Simulation summary

Task: estimate the PET-OMAD-S (machine-learned potential) result for Hg7 Se5 Te2 in R3m.
Answer: formation energy per atom -0.17 eV per atom

Task: estimate the DFT-PBEsol result for IrCu15 in P-6m2.
Answer: formation energy per atom 0.04 eV per atom

Q: What does r2SCAN+rVV10 give for Ag1 Cl6 Hg1 Rb2 in P21/c?
A: The formation energy per atom is -1.39 eV per atom.

Q: What does r2SCAN+rVV10 give for Ge1 Li1 O5 Ta1 in P21/c?
A: The formation energy per atom is -2.54 eV per atom.

Task: estimate the DFT (LDA) result for K1 La1 Rb1 S1 Te3 Y1 in Pm.
Answer: formation energy per atom -1.60 eV per atom

Task: estimate the DFT-r2SCAN result for Cu1 N1 Ti2 in Cmcm.
Answer: formation energy per atom -1.09 eV per atom

Q: What does SG4 give for As1 Ga2 In2 P2 Sb1 in P2?
A: The formation energy per atom is -0.13 eV per atom.

Q: What does PET-OMat-S (machine-learned potential) give for Cd6 S3 Se2 Te1 in R3m?
A: The formation energy per atom is -0.59 eV per atom.

Q: What does BEEF-vdW give for Nb1 Pt2 Ta7 in Amm2?
A: The formation energy per atom is -0.20 eV per atom.

Task: estimate the r2SCAN+U result for Ca1 Fe1 Mn2 O10 Sr3 in I4mm.
Answer: formation energy per atom -2.52 eV per atom

Task: estimate the r2SCANh result for Ag1 Cu5 O3 in P-3m1.
Answer: formation energy per atom -0.48 eV per atom

Q: What does DFT-r2SCAN give for La2 Sn3 Zn5 in P-4m2?
A: The formation energy per atom is -0.34 eV per atom.

Task: estimate the DFT-r2SCAN result for Na2 Nb1 O6 Sb1 in R3.
Answer: formation energy per atom -2.22 eV per atom

Q: What does DFT-r2SCAN give for Al4 Co1 Gd1 in Pmma?
A: The formation energy per atom is -0.51 eV per atom.

Q: What does r2SCAN+U give for MnInF5 in Immm?
A: The formation energy per atom is -2.79 eV per atom.

Task: estimate the HSEsol result for pyrochlore La2Hf2O7 in Fd-3m.
Answer: formation energy per atom -3.77 eV per atom